{"formula": "K2SnBr6 (potassium hexabromostannate)", "sg": "P4/mnc, no. 128", "xc": "r²SCAN+rVV10", "percent change in lattice parameter a per 1% change in volume": 0.39, "axial strain εc (%) at a volume strain of 1%": 0.23}
{"formula": "monoclinic yttria", "xc": "DFT (r2SCAN)", "percent change in lattice parameter a per 1% change in volume": 0.49, "Δb/b (%) per 1% ΔV/V": 0.24, "axial strain εc (%) at a volume strain of 1%": 0.31}